First-principles data

formula, symmetry, system, method, remark, result
CeRu₂P₂, I4/mmm, -, HSE12s, -, density of states within about 0.4 eV of the Fermi energy 0.394 states/eV per atom
V₅Mo₄, I4/mmm, -, r2SCAN+SOC, -, density of states within about 0.4 eV of the Fermi energy 0.949 states/eV per atom
YLu₂Sc₃Pd₆, Immm, +0.5% uniaxial strain along [001], HSE06, -, density of states within about 0.4 eV of the Fermi energy 0.502 states/eV per atom; strain-induced change in total energy 0.160 meV atom⁻¹; uniaxial stress σ (positive in tension) 0.490 GPa
CaGeN, P4/nmm, -, LDA, -, density of states within about 0.4 eV of the Fermi energy 0.163 states/eV per atom
YbCuBi, Cmc21, "Zn substituting for Cu, 1 in 8", r²SCAN, doubtful, density of states within about 0.4 eV of the Fermi energy 1.795 states/eV per atom
Ta₄Mo₃WN₄, I4mm, -, WC, -, density of states within about 0.4 eV of the Fermi energy 0.239 states/eV per atom
Sc₄Se₃S, Cmmm, -, LDA, -, density of states within about 0.4 eV of the Fermi energy 0.523 states/eV per atom
Yb₂CN₂O₂, P3̄m1, "B atom occupying a C lattice site (BC), 1 in 4", r2SCAN+SOC, -, density of states within about 0.4 eV of the Fermi energy 2.419 states/eV per atom
Al₅Ga₃N₄As₄, R3m, -, r²SCAN, -, density of states within about 0.4 eV of the Fermi energy 0.074 states/eV per atom
Ti₂MnIr₂NiAl₂, P4̄m2, -, HISS, -, density of states within about 0.4 eV of the Fermi energy 0.221 states/eV per atom
TeSe, P212121, -, AM05, doubtful, density of states within about 0.4 eV of the Fermi energy 0.401 states/eV per atom
Ta₃Se, Pm3̄n, -, r²SCAN, -, density of states within about 0.4 eV of the Fermi energy 0.461 states/eV per atom
Mg₂MnIr₅B₂, P4/mbm, "neutral Ir antisite on the Mn site (IrMn), 40-atom cell", r²SCAN, "not the ground state; doubtful: the run may have ended in a false, metastable or unconverged electronic or spin state", density of states within about 0.4 eV of the Fermi energy 0.390 states/eV per atom; near-EF spin polarization 22.40 %; total magnetic moment per cell 10.69 Bohr magnetons; maximum atom-resolved spin moment 3.512 Bohr magnetons
Hf₃WO₈, Immm, -, r2SCAN+D3(BJ)-ATM, -, density of states within about 0.4 eV of the Fermi energy 0.506 states/eV per atom
CaMg₂Co₉, R3̄m, "neutral Mg vacancy (VMg), 36-atom cell", optPBE-vdW, -, density of states within about 0.4 eV of the Fermi energy 1.253 states/eV per atom; near-EF spin polarization -65.47 %; total magnetic moment per cell 39.67 Bohr magnetons; maximum atom-resolved spin moment 1.613 Bohr magnetons
Ti₄NbC₄, I4/m, -, PBEsol, -, density of states within about 0.4 eV of the Fermi energy 0.378 states/eV per atom